Computed values

EAM (force field) run on CoPt2Ni in P4/mmm, tetragonal finished: cell volume = 50.98 Å³, number of formula units Z = 1, volume per atom = 12.75 Å³
LDA run on SbInSeTe2 in R3m, rhombohedral finished: unit cell volume (hexagonal axes, Z = 3) = 429.4 Å³, volume per atom = 28.62 Å³
BEEF-vdW run on Sc2GaAlN4 in P4/mmm finished: unit-cell volume = 84.30 Å³, number of atoms in the cell = 8
optB88-vdW run on Cu2IrAg in Pmmm, orthorhombic finished: cell volume = 56.77 Å³, number of formula units Z = 1
r2SCAN run on Mg2Cd2Hg4Te7Se in I4mm, tetragonal finished: unit cell volume = 882.2 Å³, number of formula units Z = 2, volume per atom = 27.57 Å³
PET-OMat-S (machine-learned potential) run on TiMnAu6 in C2/m, monoclinic finished: unit cell volume = 275.8 Å³, number of atoms in the cell = 16
PBEsol run on HfZr3O8 in C2/m, monoclinic finished: volume of the unit cell = 303.2 Å³, number of formula units Z = 2, volume per atom = 12.63 Å³
r2SCAN run on W3Mo in Fm-3m, cubic finished: cell volume = 253.4 Å³, number of formula units Z = 4
PET-OMat-S (machine-learned potential) run on Ag2ZrSeTe2 in Cmc21 finished: conventional cell volume (Z = 4) = 634.3 Å³
PBEsol run on Ta6Ge2P in P-62m finished: unit cell volume = 144.6 Å³, number of atoms in the cell = 9
rigid-ion Morse (force field) run on TiSi2O6 in C2 finished: volume of the conventional unit cell (18 atoms) = 258.5 Å³
LDA run on Ga2SbBr in P-6m2, hexagonal finished: cell volume = 223.7 Å³, number of formula units Z = 2
PBEsol run on TiNbGe in I4/mmm, tetragonal finished: unit cell volume = 198.6 Å³, number of atoms in the cell = 12
HSEsol run on Cd4As2Br3 in Pa-3 finished: cell volume V = 2009 Å³, number of atoms in the cell = 72, volume per atom = 27.90 Å³
r2SCAN run on Ba2Ru2ZnSb4 in Cmcm, orthorhombic finished: conventional cell volume (36 atoms) = 931.3 Å³
PBEsol run on wurtzite zinc(II) selenide in P63mc, hexagonal finished: unit cell volume (4 atoms) = 89.69 Å³, volume per atom = 22.42 Å³
PBEsol run on VFe2Be in Fm-3m, cubic finished: conventional cell volume (Z = 4) = 160.1 Å³
LDA run on PbZnSSe in P3m1, trigonal finished: conventional cell volume = 109.5 Å³, number of atoms in the cell = 4
PBEsol run on CmCl3 in P63/m, hexagonal finished: volume of the unit cell = 192.2 Å³, number of atoms in the cell = 8
PBEsol run on Ba4PtAu in C2/m, monoclinic finished: unit-cell volume = 538.6 Å³, number of atoms in the cell = 12
PBEsol run on cobalt in Fm-3m, cubic finished: unit-cell volume (4 atoms) = 41.71 Å³, volume per atom = 10.43 Å³
PBEsol run on Ta3Pt2 in I4/mmm, tetragonal finished: volume of the unit cell (Z = 2) = 166.6 Å³
PBEsol run on PbSrHf2O6 in P4/mmm, tetragonal finished: cell volume V (Z = 1) = 137.9 Å³
SevenNet-0 (machine-learned potential) run on Re2RuPtSi2 in Pmn21, orthorhombic finished: unit cell volume (12 atoms) = 169.5 Å³
BEEF-vdW run on CoGa2 in Fm-3m, cubic finished: unit-cell volume (12 atoms) = 185.1 Å³, volume per atom = 15.42 Å³
PBE run on CeCo2Ge2 in I4/mmm, tetragonal finished: cell volume (10 atoms) = 165.7 Å³
r²SCAN+rVV10 run on CdIn2GeO6 in P-6m2, hexagonal finished: unit cell volume = 128.9 Å³, number of atoms in the cell = 10
r²SCAN+rVV10 run on Y3AlN in Pm-3m, cubic finished: cell volume = 107.7 Å³, number of formula units Z = 1
PET-OMat-S (machine-learned potential) run on TaMoSi in Ima2 finished: cell volume = 185.1 Å³, number of formula units Z = 4
PBEsol run on ScZr3Sb2P2 in Cm, monoclinic finished: volume of the conventional unit cell (Z = 2) = 330.8 Å³
r²SCAN+U run on Ni5O8 in R-3m, rhombohedral finished: cell volume (hexagonal axes, 39 atoms) = 399.8 Å³, volume per atom = 10.25 Å³
r²SCAN+rVV10 run on Hf4N in Cmce, orthorhombic finished: unit-cell volume (20 atoms) = 366.2 Å³